Computed values

With PBEsol, we obtain for TaMnNi5Rh [Pmmm] a cell volume of 94.60 Å³, a number of formula units Z of 1 and a volume per atom of 11.82 Å³.
With r²SCAN+U, we obtain for Ca4Fe14O25 [C2] a cell volume V (Z = 2) of 991.6 Å³ and a volume per atom of 11.53 Å³.
With r2SCAN, we obtain for NdCuGe [P63/mmc] a conventional cell volume of 250.3 Å³, a number of atoms in the cell of 12 and a volume per atom of 20.86 Å³.
Calculations on NiPt5GaAl [P4/mmm] with r2SCAN yield a volume of the conventional unit cell (8 atoms) of 114.0 Å³ and a volume per atom of 14.25 Å³.
With r2SCAN, we obtain for Al3GaS2Se4 [P1] a unit cell volume of 243.0 Å³ and a number of formula units Z of 1.
With r²SCAN+rVV10, we obtain for anti-Ruddlesden–Popper Ba4As2O [I4/mmm] a conventional cell volume (Z = 2) of 454.6 Å³.
Calculations on Mn8Co [I4/mmm] with PBEsol (remark: not the ground state; doubtful) yield a unit cell volume of 185.2 Å³ and a number of formula units Z of 2.
With MACE-MPA-0 (machine-learned potential), we obtain for Zn3SSeTe [P3m1] a volume of the unit cell (6 atoms) of 146.6 Å³.
Calculations on Pb2Sn2SSe3 [Pmm2] with r2SCAN yield a cell volume of 223.9 Å³, a number of atoms in the cell of 8 and a volume per atom of 27.98 Å³.
Calculations on cubic perovskite yttrium orthoaluminate with PBE yield a conventional cell volume of 51.18 Å³, a number of atoms in the cell of 5 and a volume per atom of 10.24 Å³.
Calculations on YAu3 [Pmmn] with PET-MAD (a learned potential that was trained on r²SCAN), at its own relaxed structure and not DFT's yield a cell volume V (Z = 2) of 160.7 Å³.
Calculations on Ru4GeSi [P-6m2] with SevenNet-0 (machine-learned potential) yield a volume of the unit cell of 83.11 Å³ and a number of formula units Z of 1.
With PBEsol, we obtain for TaNbW2Se8 [Pm] a volume of the unit cell of 241.7 Å³, a number of formula units Z of 1 and a volume per atom of 20.14 Å³.
With LDA, we obtain for K3Cu3Th2S7 [Cmcm] a unit cell volume of 1307 Å³ and a number of atoms in the cell of 60.
With r2SCAN, we obtain for Hf3Ti5Al [P-62c] a cell volume of 340.9 Å³, a number of atoms in the cell of 18 and a volume per atom of 18.94 Å³.
Calculations on NaLaPb2O6 [P4/mmm] with MACE-MPA-0 (machine-learned potential) yield a unit cell volume (Z = 1) of 153.3 Å³.
Calculations on LiV4O5F7 [P1] with r²SCAN+U yield a cell volume (17 atoms) of 193.6 Å³.
Calculations on CaCu2MgN2 [P-4m2] with r2SCAN yield a cell volume (Z = 1) of 81.30 Å³.
Calculations on SbOF (antimony(III) oxyfluoride) [P21] with PET-OMat-S+D3(BJ) (machine-learned potential) yield a unit-cell volume (6 atoms) of 93.15 Å³ and a volume per atom of 15.53 Å³.
With PBEsol, we obtain for Sc2SnN [R-3m] a unit-cell volume (hexagonal axes) of 198.9 Å³ and a number of formula units Z of 3.
Calculations on Ca2As2O7 (calcium pyroarsenate) [Imma] with HSE06 yield a unit-cell volume of 475.2 Å³ and a number of atoms in the cell of 44.
Calculations on La6Mg23Se [Fm-3m] with r2SCAN yield a unit cell volume of 3134 Å³ and a number of formula units Z of 4.
With rev-vdW-DF2, we obtain for Ca11Bi2O11 [C2/m] a unit cell volume (Z = 2) of 750.7 Å³.
With PBEsol, we obtain for ZnC2Se2 [Pc] a unit cell volume of 151.1 Å³ and a number of formula units Z of 2.